Simulation summary

MgPdCuGa in F-43m / PBEsol / min. optical phonon freq. at Γ (imag. as negative) 108.7 cm^-1 / average linear thermal expansion coefficient at 300 K 19.78 ×10⁻⁶ K⁻¹ / heat-capacity-weighted average of the mode Grüneisen parameters at 300 K 2.590 / isobaric heat capacity at 300 K 99.36 J/(mol K) / S_298.15 148.04 J/(mol K)
CaTaWO6 in P4_2nm / r2SCAN+U / constant-volume heat capacity at 50 K 25.2 J/(mol K) / constant-volume heat capacity at 100 K 69.3 J/(mol K) / constant-volume heat capacity at 200 K 135.0 J/(mol K) / constant-volume heat capacity at 298 K 170.1 J/(mol K) / constant-volume heat capacity at 600 K 207.0 J/(mol K) / constant-volume heat capacity at 1000 K 217.8 J/(mol K)
SiGe in P-3m1 / r2SCAN / S_298.15 49.64 J/(mol K)
fcc lanthanum metal / PBEsol with the coupling to phonons (remark: relaxed again to a volume 9% smaller than its try's) / Sommerfeld coefficient 17.79 mJ/(mol K²) [lab value: Sommerfeld coefficient = 11.5 mJ/(mol K²) (fcc)]
SmNiGe3 in Cmmm / r2SCAN / distance to the convex hull 0.0 meV atom⁻¹ / D(EF) 0.26 per eV per atom / bare electronic specific heat coefficient γ 3.00 mJ/(mol K²) / D_calc 7.75 g/cm³
CoPt2Cu in Pmmm / r2SCAN / distance to the convex hull 0.0 meV atom⁻¹ / E_coh 5.16 eV atom⁻¹ / D(EF) 0.56 per eV per atom / bare electronic specific heat coefficient γ 5.32 mJ/(mol K²) / D_calc 15.81 g/cm³ / ΔHf (incl. SOC) -0.151 eV atom⁻¹
Y2Pt2Si3 in Cmcm / r2SCAN / distance to the convex hull 77 meV atom⁻¹ / E_coh 5.88 eV atom⁻¹ / D(EF) 0.35 per eV per atom / bare electronic specific heat coefficient γ 5.74 mJ/(mol K²) / D_calc 8.62 g/cm³ / ΔHf (incl. SOC) -1.071 eV atom⁻¹
Dy3Ni13B2 in P6/mmm / r2SCAN / vibrational entropy at 50 K 41 J/(mol K) / vibrational entropy at 100 K 158 J/(mol K) / vibrational entropy at 200 K 369 J/(mol K) / vibrational entropy at 298 K 522 J/(mol K) / vibrational entropy at 600 K 817 J/(mol K) / vibrational entropy at 1000 K 1040 J/(mol K)